Simulation summary

compound; symmetry; method; result
KSeF5; Pnma; r²SCAN; "energy above the ground-state hull 0.0 meV per atom; cohesion energy 3.36 eV per atom; density ρ 3.28 g/cm3"
C2H8CdN4O8Re2S2; P2_1/c; r2SCAN+rVV10; "energy above the ground-state hull 103 meV per atom; cohesion energy 4.56 eV per atom; density ρ 3.83 g/cm3; formation enthalpy with spin-orbit coupling -0.866 eV per atom"
Sr2CaAs2; Ibam; r2SCAN+rVV10; "energy above the ground-state hull 56 meV per atom; cohesion energy 3.77 eV per atom; density ρ 3.82 g/cm3"
Zn5SeS4; I-4m2; r²SCAN; "energy above the ground-state hull 6 meV per atom; cohesion energy 3.12 eV per atom; density ρ 4.40 g/cm3"
BaYPuO6; P-31c; r2SCAN+U; "energy above the ground-state hull 89 meV per atom; density ρ 5.93 g/cm3"
InPu2Cl6; P-31m; r2SCAN+U; "energy above the ground-state hull 118 meV per atom; density ρ 4.39 g/cm3"
Ca2CdTeO6; P2_1/c; r²SCAN; "energy above the ground-state hull 0.0 meV per atom; cohesion energy 4.64 eV per atom; density ρ 5.40 g/cm3; formation enthalpy with spin-orbit coupling -2.178 eV per atom"
Ag5BiTe4; Pmmn; r2SCAN+rVV10; "energy above the ground-state hull 41 meV per atom; cohesion energy 2.93 eV per atom; density ρ 8.07 g/cm3; formation enthalpy with spin-orbit coupling -0.063 eV per atom"